DFT results

Calculations on the 237Np Mössbauer effect in Hg3NpSe2Cl6 in C2/m with DFT (r2SCAN) yield a Np IS vs. NpAl2 of -5 mm/s.
Calculations on the 237Np Mössbauer effect in Cs3U2NpSe6 in C2/m with r2SCAN+rVV10 yield a Np IS vs. NpAl2 of 25 mm/s.
Calculations on the 237Np Mössbauer spectrum of Cs3LaNp2Te6 in C2/m with r2SCAN+rVV10 yield a Np IS vs. NpAl2 of 25 mm/s.
Calculations on the 237Np Mössbauer effect in TlNpSe2F in P2_1/m with r2SCAN+rVV10 yield a Np IS vs. NpAl2 of -3 mm/s.
Calculations on the 237Np Mössbauer spectrum of Cs3Sc2NpSe6 in C2/m with r2SCAN+rVV10 yield a Np IS vs. NpAl2 of 22 mm/s.
With DFT (r2SCAN), we obtain for the 237Np Mössbauer spectrum of NpBrCl2 in Cc a Np IS vs. NpAl2 of 30 mm/s.
With r2SCAN+rVV10, we obtain for the 237Np Mössbauer spectrum of K3ScNp2Te6 in C2/m a Np IS vs. NpAl2 of 24 mm/s.
With DFT (r2SCAN), we obtain for the 237Np Mössbauer effect in Na2NpS3 in C2/m a Np IS vs. NpAl2 of -4 mm/s.
Calculations on the 237Np Mössbauer effect in Cs2NpF7 in C2/c with DFT (r2SCAN) yield a Np IS vs. NpAl2 of -36 mm/s.